Computed values

Within r2SCAN+rVV10 with HSE06 band edges, a film of BaTe3(001) on PtP2(100) is found to have a ΔEv (BaTe3 relative to PtP2) of -0.0161 eV and a ΔEc (BaTe3 relative to PtP2) of -0.391 eV. LaRu2(111) on top of PbTe(111) was studied in r2SCAN+rVV10, where its shortest distance across the interface equals 2.72 Å.